First-principles data

With PBEsol+DMFT, we obtain for Ni₃AgSb₂Bi [#8] a γ of 8.540 mJ/(mol K²).

Calculations on TiCoPtZn [#216] (in the TiCoNiZn lattice) with PBEsol+DMFT yield a γ of 15.288 mJ/(mol K²).

With PBEsol+DMFT, we obtain for CoNi₃ [#123] a γ of 98.28 mJ/(mol K²).

Calculations on TaNbSn₂S₄Se₄ [#2] with PBEsol+DMFT yield a γ of 13.72 mJ/(mol K²).